Cr1 N4 Zn3 in No. 31; r2SCAN; elastic constant C44: 60.8 GPa; elastic constant C55: 63.3 GPa; elastic constant C66: 63.2 GPa
magnesia (MgO), B(Mg)–V(Mg) pair; r2SCAN; Eb (isolated defects minus complex) for (B(Mg)-V(Mg)) (q = +2) formed from B(Mg) (q = +1) + V(Mg) (q = +1): 0.88 eV; Eb (isolated defects minus complex) for (B(Mg)-V(Mg)) (q = +1) formed from B(Mg) (q = +1) + V(Mg) (q = 0): 1.17 eV; Eb (isolated defects minus complex) for (B(Mg)-V(Mg)) (q = 0) formed from B(Mg) (q = +1) + V(Mg) (q = -1): 1.51 eV; Eb (isolated defects minus complex) for (B(Mg)-V(Mg)) (q = -1) formed from B(Mg) (q = +1) + V(Mg) (q = -2): 1.92 eV
Ca1 Cd2 Cu9 in No. 127; r2SCAN; enthalpy of formation: -0.08 eV/atom
alpha-aluminium oxide, Cl(O)–Cl(O) pair; r2SCAN (remark: the host may rearrange around Cl_O(-1)); Eb (isolated defects minus complex) for (Cl(O)-Cl(O)) (q = 0) formed from Cl(O) (q = -1) + Cl(O) (q = +1): 1.53 eV